DFT results

ZnCoS2 (I-42d), temperature: 300
functional: r2SCAN+rVV10
share of the heat-carrying phonons' scattering that is by four-phonon collisions at 300 K by the Boltzmann equation in r2SCAN: 16.7 %
free path beyond which half of the heat is carried at 300 K by the Boltzmann equation in r2SCAN: 348.5 nm

Mg2CdZn3O6 (P3m1)
functional: PBEsol
lowest optical phonon at the zone centre (negative if imaginary): 61.93 cm⁻¹
mean electronic relative permittivity: 4.830
long-wavelength refractive index (mean over directions): 2.198

amorphous Al38K25Ca21Si16 oxide
functional: r2SCAN+rVV10
remark: a learned potential made the glass; this method failed its lab check; its conductivities tend to be low
Allen-Feldman thermal conductivity at 300 K: 0.761 W/(m K)
thermal diffusivity at 300 K: 0.386 mm²/s

BaNb2O6 (C2/m), uniaxial [001] strain of -2.4%, laterally clamped
functional: SevenNet-l3i5 (machine-learned potential)
lowest optical phonon at the zone centre (negative if imaginary): 76.59 cm⁻¹